Crystal; Space group; System; Method; Result
SnLa₃N₂; Pmmn; -; r2SCAN, harmonic; "ratio of the lowest phonon gap's upper edge to its lower (1 if there is no gap) by r2SCAN 1.3; zero-point energy by r2SCAN 35.8 meV per atom; vibrational entropy at 298 K by r2SCAN 211.2 J/(mol K)"
Ba2Nd2Co4O11; P2/m; -; r2SCAN+U; "energy above hull 17 meV/atom; states at Fermi level 0.11 per eV per atom; unenhanced Sommerfeld coefficient 4.8 mJ/(mol K²); density 6.81 g/cm³; net moment without 4f moments 0.00 μB per formula unit"
NiRh₃; I4/mmm; -; PBEsol+DMFT; electronic heat capacity coefficient γ 22.064 mJ/(mol K²)
SnFe₄Sc; F4̄3m; -; r2SCAN meta-GGA; "energy above hull 120 meV/atom; cohesive energy 4.44 eV/atom; states at Fermi level 1.24 per eV per atom; unenhanced Sommerfeld coefficient 17.52 mJ/(mol K²); density 7.18 g/cm³; formation energy with spin-orbit coupling -0.111 eV/atom"
Pt5Ni; Pm; -; PBEsol+DMFT; electronic heat capacity coefficient γ 36.450 mJ/(mol K²)
IrRhAgO₆; P3̄1c; -; r2SCAN meta-GGA; "energy above hull 83 meV/atom; cohesive energy 4.22 eV/atom; states at Fermi level 0.58 per eV per atom; unenhanced Sommerfeld coefficient 12.33 mJ/(mol K²); density 7.81 g/cm³; formation energy with spin-orbit coupling -0.623 eV/atom"
Ta2Ru3Pt3; Pmmm; -; r2SCAN meta-GGA; "energy above hull 0.0 meV/atom; cohesive energy 7.08 eV/atom; states at Fermi level 0.41 per eV per atom; unenhanced Sommerfeld coefficient 7.68 mJ/(mol K²); density 17.41 g/cm³; formation energy with spin-orbit coupling -0.598 eV/atom"
Cu₅MgS₅Se; P3m1; -0.75% biaxial strain in the (0001) plane; PBEsol+DMFT; electronic heat capacity coefficient γ 20.16 mJ/(mol K²)
TaNdO₄; P2/c; -; r2SCAN meta-GGA; "vibrational entropy (50 K) 8.4 J/(mol K); vibrational entropy (100 K) 31.2 J/(mol K); vibrational entropy (200 K) 80.4 J/(mol K); vibrational entropy (298 K) 121.8 J/(mol K); vibrational entropy (600 K) 211.8 J/(mol K); vibrational entropy (1000 K) 284.4 J/(mol K)"
Au₃SrGe₂; C2/m; -; r2SCAN meta-GGA; "energy above hull 63 meV/atom; cohesive energy 3.70 eV/atom; states at Fermi level 0.37 per eV per atom; unenhanced Sommerfeld coefficient 5.22 mJ/(mol K²); density 10.67 g/cm³; formation energy with spin-orbit coupling -0.402 eV/atom"
SbBO₃; P2₁/c; -; r2SCAN+rVV10; "vibrational entropy (50 K) 9.5 J/(mol K); vibrational entropy (100 K) 29.0 J/(mol K); vibrational entropy (200 K) 65.0 J/(mol K); vibrational entropy (298 K) 94.0 J/(mol K); vibrational entropy (600 K) 160.5 J/(mol K); vibrational entropy (1000 K) 218.0 J/(mol K)"
SmB₃O₆; C2/c; -; r2SCAN meta-GGA; "vibrational entropy (50 K) 7 J/(mol K); vibrational entropy (100 K) 31 J/(mol K); vibrational entropy (200 K) 85 J/(mol K); vibrational entropy (298 K) 134 J/(mol K); vibrational entropy (600 K) 255 J/(mol K); vibrational entropy (1000 K) 366 J/(mol K)"
Ga₂CuIr₂MnTi₂; P4̄m2; -; r2SCAN meta-GGA; "energy above hull 54 meV/atom; cohesive energy 5.17 eV/atom; states at Fermi level 0.29 per eV per atom; unenhanced Sommerfeld coefficient 5.52 mJ/(mol K²); density 10.87 g/cm³; formation energy with spin-orbit coupling -0.611 eV/atom"
InAlGa₄Ni₆; I4/mmm; -; PBEsol+DMFT; electronic heat capacity coefficient γ 11.68 mJ/(mol K²)
Sn₂RuLa₄; C2/m; -; r2SCAN meta-GGA; "energy above hull 51 meV/atom; cohesive energy 4.76 eV/atom; states at Fermi level 0.66 per eV per atom; unenhanced Sommerfeld coefficient 10.78 mJ/(mol K²); density 6.86 g/cm³; formation energy with spin-orbit coupling -0.684 eV/atom"
PdNi₆V; P4/mmm; -; r2SCAN meta-GGA; "energy above hull 60 meV/atom; cohesive energy 4.65 eV/atom; states at Fermi level 1.17 per eV per atom; unenhanced Sommerfeld coefficient 22.00 mJ/(mol K²); density 9.39 g/cm³"